First-principles data

compound, symmetry, functional, result
Al7CaIr2, "I4/mmm, No. 139", r2SCAN meta-GGA, density 5.707 g/cc; average nearest-neighbor distance 2.606 Å; a 4.245 Å; lattice constant c 19.81 Å; first-shell ⟨d⟩ at the Al site 2.803 Å
Bi2CoRhTi2, "Pm, No. 6", HSE06 hybrid DFT, calculated band-gap energy 0.9 eV